Simulation summary

compound  space group  system  functional  remark  result
tetragonal LaAlGe  No. 109  electron carriers  r²SCAN + SOC  The undoped crystal's own electrons and holes change the coefficient by 10 μV/K or more up to 10²⁰ per cm³ at 300 K, up to 10²¹ at 600 K and up to 10²¹ at 900 K, and the second set's often at heavier doping and lower temperature too. Those values, of which some even have their sign reversed, hang on the overlap, and on giving electrons and holes the same relaxation time. r2SCAN can close a real gap. HSE06 gives these bands no gap  thermopower at 900 K for a doping level of 1e+18 cm⁻³ -2 μV K⁻¹; thermopower at 900 K for a doping level of 1e+19 cm⁻³ -3 μV K⁻¹; thermopower at 900 K for a doping level of 1e+20 cm⁻³ -13 μV K⁻¹; thermopower at 900 K for a doping level of 1e+21 cm⁻³ -74 μV K⁻¹
AgSn2TeS3  R-3m  electrons  r²SCAN + SOC  The undoped crystal's own electrons and holes change the coefficient by 10 μV/K or more up to 10¹⁹ per cm³ at 300 K, up to 10²⁰ at 600 K and up to 10²⁰ at 900 K, and the second set's often at heavier doping and lower temperature too. Those values hang on the gap, and on giving electrons and holes the same relaxation time. r2SCAN usually makes a gap too narrow. HSE06 gives these bands a gap of 0.49 eV  thermopower at 900 K for a doping level of 1e+18 cm⁻³ -53 μV K⁻¹; thermopower at 900 K for a doping level of 1e+19 cm⁻³ -60 μV K⁻¹; thermopower at 900 K for a doping level of 1e+20 cm⁻³ -115 μV K⁻¹; thermopower at 900 K for a doping level of 1e+21 cm⁻³ -109 μV K⁻¹
monoclinic SrSi₇N₁₀  No. 7  electron carriers  r²SCAN + SOC  -  thermopower at 900 K for a doping level of 1e+18 cm⁻³ -552 μV K⁻¹; thermopower at 900 K for a doping level of 1e+19 cm⁻³ -356 μV K⁻¹; thermopower at 900 K for a doping level of 1e+20 cm⁻³ -177 μV K⁻¹; thermopower at 900 K for a doping level of 1e+21 cm⁻³ -74 μV K⁻¹
orthorhombic Cd₂ZnS₃  No. 44  electron carriers  HSE06 + SOC  -  thermopower at 900 K for a doping level of 1e+18 cm⁻³ -421 μV K⁻¹; thermopower at 900 K for a doping level of 1e+19 cm⁻³ -230 μV K⁻¹; thermopower at 900 K for a doping level of 1e+20 cm⁻³ -83 μV K⁻¹
triclinic Na₂S₂O₈  No. 2  electron carriers  r²SCAN + SOC  The electrons are so heavy that they may hop rather than move in bands, which the calculation assumes  thermopower at 900 K for a doping level of 1e+18 cm⁻³ -807 μV K⁻¹; thermopower at 900 K for a doping level of 1e+19 cm⁻³ -609 μV K⁻¹; thermopower at 900 K for a doping level of 1e+20 cm⁻³ -410 μV K⁻¹; thermopower at 900 K for a doping level of 1e+21 cm⁻³ -206 μV K⁻¹
apatite-type Ba₁₀(PO₄)₆S  -  valence-band holes  r²SCAN + SOC  The holes are so heavy that they may hop rather than move in bands, which the calculation assumes  thermopower at 900 K for a doping level of 1e+18 cm⁻³ 743 μV K⁻¹; thermopower at 900 K for a doping level of 1e+19 cm⁻³ 544 μV K⁻¹; thermopower at 900 K for a doping level of 1e+20 cm⁻³ 345 μV K⁻¹; thermopower at 900 K for a doping level of 1e+21 cm⁻³ 133 μV K⁻¹
tetragonal LaBiO₂Te  No. 107  valence-band holes  r²SCAN + SOC  The undoped crystal's own electrons and holes change the coefficient by 10 μV/K or more up to 10¹⁸ per cm³ at 600 K and up to 10¹⁹ at 900 K, and the second set's often at heavier doping and lower temperature too. Those values hang on the gap, and on giving electrons and holes the same relaxation time. r2SCAN usually makes a gap too narrow. HSE06 gives these bands a gap of 1.01 eV  thermopower at 900 K for a doping level of 1e+18 cm⁻³ 125 μV K⁻¹; thermopower at 900 K for a doping level of 1e+19 cm⁻³ 538 μV K⁻¹; thermopower at 900 K for a doping level of 1e+20 cm⁻³ 386 μV K⁻¹; thermopower at 900 K for a doping level of 1e+21 cm⁻³ 188 μV K⁻¹
cubic CdS  No. 216  valence-band holes  HSE06 + SOC  -  thermopower at 900 K for a doping level of 1e+18 cm⁻³ 741 μV K⁻¹; thermopower at 900 K for a doping level of 1e+19 cm⁻³ 543 μV K⁻¹; thermopower at 900 K for a doping level of 1e+20 cm⁻³ 346 μV K⁻¹; thermopower at 900 K for a doping level of 1e+21 cm⁻³ 164 μV K⁻¹